1. monoclinic (NO)(PF6) (Cm): BSE on r²SCAN linear dichroism at the N 1s absorption edge 25.90 Mb, E_CBM − E_peak for the first N K-edge XANES peak (BSE) 9.3 eV